Calculated properties

Compound, Symmetry, System, expt., Method, Calculated band gap [eV]
monoclinic YCoFeO₅, "P2₁/c, no. 14", -, -, DFT-HSE06, 1.91
hexagonal Rb₂AgCuTe₂, "P6̄m2, no. 187", fixed K₂AgCuTe₂ cell, -, DFT-HSE06, 1.45
orthorhombic Sr₂ZrTe₄, "Pbam, no. 55", -, -, DFT-HSE06, 0.85
trigonal EuSb₂O₆, "P3̄1m, no. 162", -, -, DFT-HSE06, 0.25
monoclinic Zn₃Te₂Se, "Cc, no. 9", -, -, DFT-HSE06, 2.23
rhombohedral barium hexafluorogermanate, "R3̄m, no. 166", fixed BaSiF₆ cell, -, DSH, 12.48
tetragonal NaLi₃(NH₂)₄, "I4̄, no. 82", -, -, GW (G0W0 from r2SCAN), 5.93
CsSrAsSe4, P21/m, -, -, DFT-HSE06, 2.06
orthorhombic SrLaInS₄, "Pmc2₁, no. 26", -, -, DFT-HSE06, 2.63
Cs4AmF10, C2/m, -, -, DFT-HSE06, 2.48
rhombohedral Ta₂CTe₂, "R3̄m, no. 166", -, -, DFT-HSE06, 0.00
rhombohedral MgSnBr₆, "R3̄, no. 148", -, -, DFT-HSE06, 2.29
triclinic GaPTeSe₃, "P1, no. 1", -, -, DFT-HSE06, 1.59
monoclinic CrVO₃, "C2, no. 5", -, -, r2SCAN+U, 1.38
trigonal actinium oxide, "P3̄m1, no. 164", "-3% biaxial strain parallel to (0001), zero out-of-plane strain", -, DFT-HSE06, 5.07
orthorhombic bismuth telluride, "Imm2, no. 44", -, "Bi2Te3 (tetradymite-type, R-3m): band gap = 0.13 eV (300 K)", PBEsol+D3, 0.00